Within r²SCAN, Sr2GaGe6 (C2/m) is found to have a distance to the convex hull of 62 meV per atom, a cohesive energy E_c of 3.65 eV atom⁻¹, a N(E_F) of 0.19 per eV per atom, a Sommerfeld parameter γ from the bare DOS at E_F of 4.05 mJ/(mol K²) and a mass per unit volume of 5.47 g/cm³. Within r²SCAN, La7Ir2Sn2 intermetallic (No. 44) is found to have a distance to the convex hull of 96 meV per atom, a cohesive energy E_c of 5.10 eV atom⁻¹, a N(E_F) of 0.95 per eV per atom, a Sommerfeld parameter γ from the bare DOS at E_F of 24.5 mJ/(mol K²), a mass per unit volume of 7.72 g/cm³ and a heat of formation with spin-orbit effects included of -0.701 eV atom⁻¹. GdThTe4 (gadolinium thorium telluride) (No. 44) was studied in r²SCAN+rVV10, where its distance to the convex hull equals 0.0 meV per atom, its cohesive energy E_c equals 4.89 eV atom⁻¹, its N(E_F) equals 0.18 per eV per atom, its Sommerfeld parameter γ from the bare DOS at E_F equals 2.52 mJ/(mol K²), its mass per unit volume equals 7.87 g/cm³ and its heat of formation with spin-orbit effects included equals -1.440 eV atom⁻¹. Within r²SCAN, Ba5Al5Sn intermetallic (No. 187) is found to have a distance to the convex hull of 0.0 meV per atom, a cohesive energy E_c of 3.30 eV atom⁻¹, a N(E_F) of 0.32 per eV per atom, a Sommerfeld parameter γ from the bare DOS at E_F of 8.4 mJ/(mol K²), a mass per unit volume of 4.36 g/cm³ and a heat of formation with spin-orbit effects included of -0.442 eV atom⁻¹. Within r²SCAN, Ni2MnAl (I4/mmm) is found to have a distance to the convex hull of 0.0 meV per atom, a cohesive energy E_c of 4.54 eV atom⁻¹, a N(E_F) of 0.42 per eV per atom, a Sommerfeld parameter γ from the bare DOS at E_F of 3.92 mJ/(mol K²) and a mass per unit volume of 6.90 g/cm³. Within r²SCAN+rVV10, AuBi intermetallic (No. 194) is found to have a distance to the convex hull of 0.0 meV per atom, a cohesive energy E_c of 3.18 eV atom⁻¹, a N(E_F) of 0.41 per eV per atom, a Sommerfeld parameter γ from the bare DOS at E_F of 1.92 mJ/(mol K²), a mass per unit volume of 13.37 g/cm³ and a heat of formation with spin-orbit effects included of 0.037 eV atom⁻¹. Y6PtSb2 (yttrium platinum antimonide) (No. 189) was studied in r²SCAN+rVV10, where its distance to the convex hull equals 12 meV per atom, its cohesive energy E_c equals 5.19 eV atom⁻¹, its N(E_F) equals 0.58 per eV per atom, its Sommerfeld parameter γ from the bare DOS at E_F equals 12.24 mJ/(mol K²), its mass per unit volume equals 6.58 g/cm³ and its heat of formation with spin-orbit effects included equals -0.987 eV atom⁻¹. PaPuP2 (protactinium plutonium phosphide) (No. 166) was studied in r²SCAN, where its distance to the convex hull equals 0.0 meV per atom, its cohesive energy E_c equals 5.61 eV atom⁻¹, its N(E_F) equals 0.68 per eV per atom, its Sommerfeld parameter γ from the bare DOS at E_F equals 6.44 mJ/(mol K²), its mass per unit volume equals 9.84 g/cm³ and its heat of formation with spin-orbit effects included equals -1.538 eV atom⁻¹.